crystal & space group & case & method & remark & result & experimental value \\
\hline
GaAl4AsSb4 & R3m, rhombohedral & - & r²SCAN & - & wavenumber of the lowest-lying optical phonon at the Brillouin zone centre (negative if imaginary) 39.64 cm^-1 & - \\
BiSiTe3 & P-31m, trigonal & - & HSE06+SOC & - & largest eigenvalue of the hole effective mass tensor 0.43 m₀; hole DOS mass m_dh 0.29 m₀; hole effective density of states (Nv) at 300 K 3.9e+18 cm^-3 & - \\
Cs2Y2Sb2Se9 & C2/m, monoclinic & - & r²SCAN+rVV10 & - & incompressibility 28 GPa & - \\
Y2RhSi3 & P6_3/mmc, hexagonal & - & r²SCAN & - & Drude plasma frequency in the a direction 2.8 eV; c-axis plasma frequency 2.9 eV & - \\
ordered Y3In0.75Al0.25 & P4/mmm, tetragonal & - & r²SCAN & - & volume 28.6 Å³ per atom & - \\
NiZnGe & P4/nmm, tetragonal & - & r²SCAN & - & optical absorption per unit volume of a small spherical particle in water between 400 and 700 nm 17 μm²/μm³; optical absorption per unit volume of a small spherical particle in water between 700 and 1350 nm 7.2 μm²/μm³ & - \\
Sn3As2S6 & P-3, trigonal & - & HSE06+SOC & - & undoped Seebeck coefficient at 600 K in the density-of-states scattering model 617 μV K⁻¹; undoped Seebeck coefficient at 900 K in the density-of-states scattering model 407 μV K⁻¹ & - \\
hafnium dodecaboride (100) [Fm-3m]/4H silicon carbide (11-20) & - & - & r²SCAN+rVV10 & this method failed a lab check: work of separation & work of separation W_sep 3.69 J/m2 & - \\
CdSeO4 & Pmn2_1, orthorhombic & - & r²SCAN & doubtful: it includes the strain energy of another functional's geometry & ΔE_f -1.00 eV atom⁻¹ & CdSeO4 (phase not stated): formation enthalpy = -151.3 kcal/mol, or -1.094 eV/atom (298 K) \\
tetragonal spinel CdMn2O4 & - & - & r²SCAN+U & - & nearest-neighbour Mn–O distance 1.94 Å; nearest-neighbour Cd–O distance 2.16 Å & - \\
Mn2Ni5Pt & Pbam, orthorhombic & - & r²SCAN+SOC & - & magnetocrystalline anisotropy constant 0.42 MJ/m³; magnetic anisotropy energy (MAE) 0.036 meV per magnetic atom; magnetocrystalline anisotropy field μ₀H_A 0.78 T; magnetic hardness parameter √(K/(μ₀M_s²)) 0.54; theoretical limit of the magnetic energy product (BH)_max 366 kJ/m³; spin-only magnetisation 1.36 T & - \\
Ga2Al2As2O9 & Pbam, orthorhombic & gallium-on-arsenic antisite defect & r²SCAN with HSE06 band edges & further charges may be stable & E_ZPL (hole capture, initial charge -1) 3.23 eV; d_FC (hole capture, initial charge state -1) 1.35 eV; mean phonon energy ħω for hole capture at q = -1 49 meV; lower limit on the Huang–Rhys factor for hole capture by a center of charge -1 27.6; crossing-point barrier for nonradiative multiphonon hole capture by the center in charge state -1 0.66 eV; peak emission energy E_em for hole capture at charge -1 (if radiative) 1.88 eV & - \\
Ti3SnO8 & P2 & - & r²SCAN & - & root mean square displacement (RMSD) of O along the crystallographic a axis at 298 K 0.072 Å; root mean square displacement (RMSD) of O along the crystallographic b axis at 298 K 0.072 Å; root mean square atomic displacement (O, ∥ c, 298 K) 0.069 Å & - \\
Ta2WSiC4 & P3m1, trigonal & +1.6% (0001) biaxial strain & PBEsol & - & volume 12.9 Å³ per atom & - \\
Y6GeAs3S2 & C2/m, monoclinic & - & r²SCAN & - & principal component of the electric field gradient at the germanium site -0.81 ×10²¹ V/m²; η of the EFG at Ge 0.26; magnitude of C_Q(Ge) 3.84 MHz; frequency of the uppermost Ge NQR line 0.636 MHz; principal component of the electric field gradient at the sulfur site 0.83 ×10²¹ V/m²; η of the EFG at S 0.79 & - \\
Ac2CuUS6 & C2/m, monoclinic & - & r²SCAN & - & energy above the hull (EAH) 101 meV/atom; cohesive energy 5.24 eV atom⁻¹; theoretical density 6.51 g/cm3; spin-orbit-corrected formation energy per atom -1.834 eV atom⁻¹ & - \\
NaSrPS4 & P21/m & - & the RPA on formation and cohesion (on r²SCAN's orbitals) & - & atomisation energy per atom within the random phase approximation (RPA) 3.69 eV atom⁻¹; formation energy in the random phase approximation -1.29 eV atom⁻¹ & - \\
Hf2Fe5B4 & Fmmm, orthorhombic & - & r²SCAN & - & ρλ product along the least favorable axis 23.3 ×10⁻¹⁶ Ω m²; transport spin polarisation -21 % & - \\
LiCoAsO4 & P2_1/m, monoclinic & - & r²SCAN+U shifted to the HSE06 gap & - & long-wavelength index of refraction 1.84; clamped-ion dielectric permittivity ε(∞) 3.39; real refractive index (589 nm) 1.87; long-wavelength refractive-index anisotropy 0.050; optical birefringence at 589 nm 0.052; Abbe number 39 & - \\
InSbS3 & Pnma, orthorhombic & magnesium on the indium site & HSE06 & further charges may be stable & (-/3+) thermodynamic transition level above the valence band edge 0.67 eV; (-/3+) thermodynamic transition level below the conduction band edge 1.48 eV & - \\
CuZnBr4 & I-4, tetragonal & - & r²SCAN+rVV10 & - & hole effective density of states (Nv) at 300 K 2.8e+20 cm^-3; splitting between the top valence band and the next same-spin band 0.00 eV; energy separation between the spin-up and spin-down valence-band maxima 0.00 eV & - \\
Ba3Au4Zn2In2 & P-3m1 & - & r²SCAN & - & interband part of Im ε(ω) at a photon energy of 3 eV 7.5; interband part of Im ε(ω) at a photon energy of 5 eV 5.5 & - \\
Fe5Ga3 & Cmmm, orthorhombic & - & r²SCAN & - & maximum local magnetic moment 2.78 Bohr magnetons; saturation magnetisation μ_0M_s 1.50 T; magnitude of the spin polarisation P at the Fermi energy 12 %; energy change from FM to the most stable non-FM ordering 74 meV per magnetic atom & - \\
Cr4Ni15Zn & P4/mmm, tetragonal & - & r²SCAN & - & magnetic moment 0.36 μB per atom & - \\
MgB7(110) surface & Imma, orthorhombic & top layer 2 B, then B, from the bulk band edges & r²SCAN & - & surface ionization potential (IP) 5.60 eV & - \\
TlCr3O8 & C2/m, monoclinic & - & HSE06 & - & computed electronic band gap 3.02 eV & - \\
LiBeAs(100) surface & P4/nmm, tetragonal & top layer half a layer of LiBeAs, then LiBeAs, from the bulk band edges & r²SCAN & - & surface electron affinity 2.98 eV & - \\
La2CuN3(114) surface & Immm, orthorhombic & - & r²SCAN+rVV10 & - & specific surface energy 1.08 J/m2 & - \\
hafnium diselenide (0001) [P-3m1]/tantalum(V) nitride (001) [Cmcm] & - & - & r²SCAN+rVV10 with HSE06 band edges & - & barrier height for holes going from the film to the substrate -0.66 eV; barrier height for electrons going from the substrate to the film -1.90 eV & - \\
YNi4Sn2 & I4/mcm, tetragonal & - & r²SCAN & - & wavelength at the reflectance minimum 460 nm; reflectance at the dip minimum 42 % & - \\
Rb2CdI2Cl2 & Ama2, orthorhombic & - & r²SCAN+rVV10 shifted to the HSE06 gap & - & photon energy hν at the 1 per micron onset of direct absorption 4.54 eV; computed E_onset − E_g 0.04 eV; photon energy hν at the 10 per micron onset of direct absorption 4.98 eV; direct-transition absorption coefficient α(589 nm) 0.00 per μm; ideal solar cell efficiency for a 0.5 μm thick absorber with direct absorption only 0.0 % & - \\
CaCu2Al3 & P6/mmm & - & r²SCAN & - & magnitude of C_Q(Cu) 4.81 MHz; frequency of the uppermost Cu NQR line 2.41 MHz; principal component of the electric field gradient at the aluminum site -1.01 ×10²¹ V/m²; η of the EFG at Al 0.40; magnitude of C_Q(Al) 3.58 MHz; frequency of the uppermost Al NQR line 1.04 MHz & - \\